Simulation summary

r2SCAN+rVV10 predicts that C₁₅H₁₃NO₇S (P1̄) has an electron effective mass m* of 14.00 m_e.
r2SCAN+rVV10 predicts that C₃₀H₂F₂₀O₄Pt (P1̄) has an electric field gradient Vzz at H of 2.91 ×10²¹ V/m², a ηQ(H) of 0.15, a magnitude of the H quadrupole coupling constant of 0.201 MHz and a highest nuclear quadrupole resonance frequency of hydrogen of 0.158 MHz.